formula  symmetry  functional  result
hexagonal CdSe  -  Stillinger-Weber (force field)  volume of the conventional unit cell (4 atoms) 110.7 Å³; volume per atom 27.68 Å³
CuBiTe2  P3m1, #156  DFT (PBE)  volume of the unit cell (4 atoms) 137.8 Å³
SrAuSb  P-6m2, #187  DFT (r2SCAN)  cell volume V 85.99 Å³; number of formula units Z 1
BaRu2Sb2  P4/nmm, #129  r2SCAN+rVV10  volume of the conventional unit cell 227.4 Å³; number of formula units Z 2